[DFT-r2SCAN] YPd2Ge2 in I4/mmm: formation energy per atom = -0.9 eV per atom